Crystal & Space group & Case & Theory & PM-state E$_{gap}$ (DMFT) [eV] & DMFT mass renormalization & Sommerfeld coefficient γ per formula unit from DMFT [mJ/(mol K²)] & Largest long-time local moment (z component, paramagnetic DMFT) [μB] & Largest equal-time local moment along one axis in DMFT [μB] \\
\hline
Fe5 Ge1 Si4 & R$\bar{3}$m, no. 166 & double counting: fixed, bands: pbesol, kelvin: 600 & PBEsol+DMFT at 600 K with a fixed double counting, paramagnetic & 0.0 & 1.50 & 16.3 & 0.45 & 1.70 \\